Compound  System  Theory  Remark  Result
α-SeO₂  for T = 300 K  r2SCAN+rVV10  -  median speed of heat-carrying phonons along the lowest-κ direction 1.4 km s⁻¹; τ_median of heat carriers along the axis of smallest κ 5.8 ps
ZrH₂(101)/LiNbO₂(0001)  -  r2SCAN+rVV10  this method failed a lab check: work of separation  work of separation (WoS) 0.73 J m-2